formula; symmetry; method; remark; result
Nb4Ni2C; Fd-3m; r²SCAN; -; total magnetic moment 0.00 μB/formula unit
MnNi2P; Fm-3m, no. 225; r²SCAN; another spin order may be lower; net magnetic moment 4.25 μB/formula unit
CdCr2VO6; R3; r²SCAN; another spin order may be lower; magnetic moment per formula unit 7.0 μB
RbIr4GaAl2Ge; I4mm; r2SCAN+rVV10; -; total magnetic moment per formula unit 0.00 Bohr magnetons
NaMoCl6; R-3, no. 148; DFT-LDA; another spin order may be lower; magnetic moment 1.00 μB/formula unit
Li3PrSb2; P-3m1; MS-B86bl; other calculations of this phase find no net moment; net moment 2.03 μB/formula unit
Ba2FeNbO6; P4/mmm; GGA-PBE; other calculations of this phase find no net moment; total magnetic moment 3.98 μB per formula unit
HfTi2C; Cmmm, no. 65; r²SCAN; -; total spin moment 0.00 μB per formula unit
silver titanate (Ag2TiO3); C2/c, no. 15; r2SCAN+rVV10; -; total spin moment 0.00 μB per formula unit
Pd6Au5Bi; Immm, no. 71; r²SCAN; -; total spin moment 0.00 μB/formula unit
Cs2TlCuVTe4; C2, no. 5; r²SCAN; the magnetic order is undecided; magnetic moment 1.00 μB per formula unit
AgCuCdGeSe4; I-4; r2SCAN+rVV10; -; total magnetic moment per formula unit 0.00 μB
Pd2NiAu; P4/mmm, no. 123; r2SCAN+rVV10; other calculations of this phase find no net moment; net moment 1.54 μB/formula unit
AuInSe2; I-42m, no. 121; HSE; -; net magnetic moment 0.00 μB per formula unit
Ti7RuV16O32; I-42m, no. 121; r2SCAN+U; the magnetic order is undecided; total magnetic moment 0.00 μB per formula unit
Li3BO3; P21/c; r²SCAN; -; total magnetic moment 0.00 μB per formula unit